Computed values

* Ba3Sc2O5S (P4/mmm), holes: HSE06 with spin–orbit coupling highest power factor over relaxation time (with a coefficient of at least 100 microvolt per K, 300 K) 7.3 ×10¹⁰ W/(m K² s)
* CsLi2(NH2)3 (Cmcm), conduction-band electrons: HSE06 with spin–orbit coupling highest power factor over relaxation time (300 K) 2.8 ×10¹⁰ W/(m K² s), highest power factor over relaxation time (600 K) 7.9 ×10¹⁰ W/(m K² s), highest power factor over relaxation time (900 K) 14 ×10¹⁰ W/(m K² s)
* sodalite-type Li4Be3(PO4)3Cl, conduction-band electrons: HSE06 with spin–orbit coupling highest power factor over relaxation time (300 K) 3.0 ×10¹⁰ W/(m K² s), highest power factor over relaxation time (600 K) 8.7 ×10¹⁰ W/(m K² s), highest power factor over relaxation time (900 K) 16 ×10¹⁰ W/(m K² s)
* Ba2SnSe2S2 (P21/m), electrons: HSE06 with spin–orbit coupling highest power factor over relaxation time (with a coefficient of at least 100 microvolt per K, 300 K) 2.9 ×10¹⁰ W/(m K² s), highest power factor over relaxation time (with a coefficient of at least 100 microvolt per K, 600 K) 16 ×10¹⁰ W/(m K² s)
* 6-MnP4 (P-1), holes: r²SCAN with spin–orbit coupling (remark: The undoped crystal's own electrons and holes change the coefficient by 10 μV/K or more up to 10¹⁸ per cm³ at 600 K and up to 10¹⁹ at 900 K, and the second set's often at heavier doping and lower temperature too. Those values hang on the gap, and on giving electrons and holes the same relaxation time. r2SCAN usually makes a gap too narrow) highest power factor over relaxation time (300 K) 7.7 ×10¹⁰ W/(m K² s), highest power factor over relaxation time (600 K) 20 ×10¹⁰ W/(m K² s), highest power factor over relaxation time (900 K) 31 ×10¹⁰ W/(m K² s)
* SrTeS2 (C2/c), electrons: HSE06 with spin–orbit coupling highest power factor over relaxation time (with a coefficient of at least 100 microvolt per K, 300 K) 5.6 ×10¹⁰ W/(m K² s), highest power factor over relaxation time (with a coefficient of at least 100 microvolt per K, 600 K) 36 ×10¹⁰ W/(m K² s)
* Li5GaS4 (P2_1/m), p-type transport: r²SCAN with spin–orbit coupling highest power factor over relaxation time (with a coefficient of at least 100 microvolt per K, 600 K) 16 ×10¹⁰ W/(m K² s)
* SrSi7P10 (P1), conduction-band electrons: HSE06 with spin–orbit coupling highest power factor over relaxation time (300 K) 8.5 ×10¹⁰ W/(m K² s), highest power factor over relaxation time (600 K) 27 ×10¹⁰ W/(m K² s), highest power factor over relaxation time (900 K) 46 ×10¹⁰ W/(m K² s)
* MgZn3S4 (P-43m), conduction-band electrons: r²SCAN with spin–orbit coupling highest power factor over relaxation time (300 K) 1.9 ×10¹⁰ W/(m K² s), highest power factor over relaxation time (600 K) 5.2 ×10¹⁰ W/(m K² s), highest power factor over relaxation time (900 K) 9.2 ×10¹⁰ W/(m K² s)
* Zn2GeSiN4 (I-42m), electrons: HSE06 with spin–orbit coupling highest power factor over relaxation time (300 K) 2.2 ×10¹⁰ W/(m K² s), highest power factor over relaxation time (600 K) 6.1 ×10¹⁰ W/(m K² s), highest power factor over relaxation time (900 K) 11 ×10¹⁰ W/(m K² s)
* Sc4OsCl4 (C2/c), p-type transport: r²SCAN with spin–orbit coupling (remark: The undoped crystal's own electrons and holes change the coefficient by 10 μV/K or more up to 10¹⁸ per cm³ at 600 K and up to 10²⁰ at 900 K, and the second set's often at heavier doping and lower temperature too. Those values hang on the gap, and on giving electrons and holes the same relaxation time. r2SCAN usually makes a gap too narrow. HSE06 gives these bands a gap of 1.30 eV) highest power factor over relaxation time (300 K) 8.3 ×10¹⁰ W/(m K² s), highest power factor over relaxation time (600 K) 14 ×10¹⁰ W/(m K² s), highest power factor over relaxation time (900 K) 18 ×10¹⁰ W/(m K² s)
* cubic cesium tin tribromide (Pm-3m), p-type transport: HSE06 with spin–orbit coupling highest power factor over relaxation time (300 K) 0.80 ×10¹⁰ W/(m K² s), highest power factor over relaxation time (600 K) 2.3 ×10¹⁰ W/(m K² s), highest power factor over relaxation time (900 K) 4.7 ×10¹⁰ W/(m K² s)
* Ag2CdGeTe2Se2 (Fmm2), conduction-band electrons: HSE06 with spin–orbit coupling highest power factor over relaxation time (300 K) 2.0 ×10¹⁰ W/(m K² s), highest power factor over relaxation time (600 K) 7.9 ×10¹⁰ W/(m K² s), highest power factor over relaxation time (900 K) 17 ×10¹⁰ W/(m K² s)
* pyrite-type zinc disulfide, p-type transport: HSE06 with spin–orbit coupling highest power factor over relaxation time (300 K) 16 ×10¹⁰ W/(m K² s), highest power factor over relaxation time (600 K) 41 ×10¹⁰ W/(m K² s), highest power factor over relaxation time (900 K) 70 ×10¹⁰ W/(m K² s)
* MgGe2Se3 (Immm), p-type transport: HSE06 with spin–orbit coupling highest power factor over relaxation time (300 K) 15 ×10¹⁰ W/(m K² s), highest power factor over relaxation time (600 K) 44 ×10¹⁰ W/(m K² s), highest power factor over relaxation time (900 K) 76 ×10¹⁰ W/(m K² s)
* alpha-dibismuth trimolybdenum dodecaoxide, conduction-band electrons: DFT-HSE06 highest power factor over relaxation time (300 K) 8.7 ×10¹⁰ W/(m K² s), highest power factor over relaxation time (600 K) 15 ×10¹⁰ W/(m K² s), highest power factor over relaxation time (900 K) 16 ×10¹⁰ W/(m K² s)
* Zr2ON2 (P1), conduction-band electrons: r²SCAN with spin–orbit coupling highest power factor over relaxation time (300 K) 3.4 ×10¹⁰ W/(m K² s), highest power factor over relaxation time (600 K) 9.3 ×10¹⁰ W/(m K² s), highest power factor over relaxation time (900 K) 16 ×10¹⁰ W/(m K² s)
* LaB2O4Cl (P-1), p-type transport: r²SCAN with spin–orbit coupling highest power factor over relaxation time (300 K) 12 ×10¹⁰ W/(m K² s), highest power factor over relaxation time (600 K) 19 ×10¹⁰ W/(m K² s), highest power factor over relaxation time (900 K) 22 ×10¹⁰ W/(m K² s)
* SrCa3Si2 (Pmc2_1), p-type transport: HSE06 with spin–orbit coupling highest power factor over relaxation time (300 K) 6.6 ×10¹⁰ W/(m K² s), highest power factor over relaxation time (600 K) 15 ×10¹⁰ W/(m K² s), highest power factor over relaxation time (900 K) 22 ×10¹⁰ W/(m K² s)
* AgHg2InSe4 (Cm), conduction-band electrons: HSE06 with spin–orbit coupling highest power factor over relaxation time (with a coefficient of at least 100 microvolt per K, 600 K) 2.3 ×10¹⁰ W/(m K² s), highest power factor over relaxation time (with a coefficient of at least 100 microvolt per K, 900 K) 4.6 ×10¹⁰ W/(m K² s)
* diamond-cubic germanium, p-type transport: r²SCAN with spin–orbit coupling (remark: The undoped crystal's own electrons and holes change the coefficient by 10 μV/K or more up to 10¹⁹ per cm³ at 600 K and up to 10¹⁹ at 900 K, and the second set's often at heavier doping and lower temperature too. Those values, of which some even have their sign reversed, hang on the gap, and on giving electrons and holes the same relaxation time. r2SCAN usually makes a gap too narrow. HSE06 gives these bands a gap of 0.69 eV) highest power factor over relaxation time (300 K) 7.6 ×10¹⁰ W/(m K² s), highest power factor over relaxation time (600 K) 27 ×10¹⁰ W/(m K² s), highest power factor over relaxation time (900 K) 53 ×10¹⁰ W/(m K² s)
* Ge4SeS3 (P-1), electrons: r²SCAN with spin–orbit coupling highest power factor over relaxation time (300 K) 27 ×10¹⁰ W/(m K² s), highest power factor over relaxation time (600 K) 60 ×10¹⁰ W/(m K² s), highest power factor over relaxation time (900 K) 85 ×10¹⁰ W/(m K² s)
* In3SbS6 (P2_1/m), conduction-band electrons: r²SCAN with spin–orbit coupling highest power factor over relaxation time (300 K) 12 ×10¹⁰ W/(m K² s), highest power factor over relaxation time (600 K) 27 ×10¹⁰ W/(m K² s), highest power factor over relaxation time (900 K) 39 ×10¹⁰ W/(m K² s)
* HgCd2O3 (Imm2), conduction-band electrons: HSE06 with spin–orbit coupling highest power factor over relaxation time (with a coefficient of at least 100 microvolt per K, 600 K) 2.7 ×10¹⁰ W/(m K² s), highest power factor over relaxation time (with a coefficient of at least 100 microvolt per K, 900 K) 5.7 ×10¹⁰ W/(m K² s)